Calculated properties

Mg6Ir5Cu in Cmmm, 193Ir Mössbauer spectrum
functional: r2SCAN meta-GGA
mean IS (vs. metallic Ir): -0.18 mm/s

LaIr2GaGe in P4/nmm, 193Ir Mössbauer spectrum
functional: r2SCAN meta-GGA
mean IS (vs. metallic Ir): 0.26 mm/s

CaIr2 in P63/mmc, 193Ir Mössbauer spectrum
functional: r2SCAN meta-GGA
mean IS (vs. metallic Ir): 1.25 mm/s

Mg2FeIr5Si2 in #127, Mössbauer hyperfine parameters of 193Ir
functional: r2SCAN meta-GGA
mean IS (vs. metallic Ir): -0.23 mm/s